Calculated properties

At the PBEsol, for the best-conducting or the mean polarisation level, Sc5MgIn3 (P63/mcm) (wavelength: 633, thickness: 10) (remark: above a zero of ε1 at 0.73 eV that is too damped to count) shows a lowest plasmon energy (best-conducting or mean polarization) of 12.57 eV. At the r²SCAN+rVV10, for the best-conducting or the mean polarisation level, BiMnO3 (Pnma) (remark: above a zero of ε1 at 0.90 eV that is too damped to count) shows a lowest plasmon energy (best-conducting or mean polarization) of 10.84 eV.